With r²SCAN, we obtain for Ag5Pt (No. 10) a cell volume V of 101.0 Å³, a number of formula units Z of 1 and a volume per atom of 16.83 Å³.
Calculations on Mn4TiV3 (No. 69) with PET-OMat-S (machine-learned potential) yield a unit-cell volume (Z = 8) of 779.2 Å³.
Calculations on Mo3Ta2 (No. 166) with r2SCAN+SOC yield a cell volume V (hexagonal axes, Z = 3) of 247.1 Å³.
Calculations on AlCrV (No. 12) with r²SCAN yield a volume of the conventional unit cell of 169.4 Å³ and a number of formula units Z of 4.
Calculations on Ge4Ni2SrY (No. 38) with r²SCAN yield a unit-cell volume (16 atoms) of 297.4 Å³.
Calculations on Sc3VO6 (R3) with GGA-PBEsol yield a volume of the conventional unit cell (hexagonal axes, Z = 3) of 333.1 Å³ and a volume per atom of 11.10 Å³.
Calculations on O4PtSn (No. 109) with r2SCAN+rVV10 yield a conventional cell volume (Z = 4) of 273.6 Å³.
Calculations on Cl2Lu3NaO4 (No. 63) with GGA-PBE yield a unit cell volume (Z = 4) of 759.6 Å³.
With GFN1-xTB (tight binding), we obtain for ordered Ge0.875Sn0.125 (No. 8) a conventional cell volume (16 atoms) of 402.9 Å³.
Calculations on CdHfMg5O8 (No. 71) with MACE-MPA-0 (machine-learned potential) yield a volume of the unit cell of 343.4 Å³, a number of atoms in the cell of 30 and a volume per atom of 11.45 Å³.
With PBE+U, we obtain for F11FeHf2Tl (No. 12) a cell volume of 490.5 Å³, a number of atoms in the cell of 30 and a volume per atom of 16.35 Å³.
With GGA-PBE, we obtain for BiNdPd (No. 216) (remark: not the ground state) a cell volume V of 326.2 Å³, a number of atoms in the cell of 12 and a volume per atom of 27.18 Å³.
With GGA-PBEsol, we obtain for Cu3Ni (Pm-3m) a conventional cell volume (4 atoms) of 44.11 Å³ and a volume per atom of 11.03 Å³.
Calculations on CGe5 (No. 164) with r2SCAN+rVV10 yield a conventional cell volume (12 atoms) of 227.5 Å³.
Calculations on Ca2H8RuSr (No. 164) with r²SCAN yield a cell volume V (Z = 1) of 146.9 Å³.
With r²SCAN, we obtain for Cu4KSb2 (No. 166) a unit-cell volume (hexagonal axes, Z = 3) of 433.4 Å³.